{"formula": "PbPd4", "sg": "I4/m", "xc": "r2SCAN", "unit cell volume (Z = 2) [Å³]": 164.0, "volume per atom [Å³]": 16.40}
{"formula": "hexagonal diamond silicon", "sg": "P6_3/mmc", "xc": "LAK", "unit cell volume [Å³]": 81.51, "number of atoms in the cell": 4}
{"formula": "ScNaSnS4", "sg": "Imma", "xc": "r2SCAN", "cell volume (28 atoms) [Å³]": 656.5, "volume per atom [Å³]": 23.45}
{"formula": "GeMg3O6Zn2", "sg": "P3m1", "xc": "MACE-MPA-0 (machine-learned potential)", "unit cell volume (12 atoms) [Å³]": 155.2}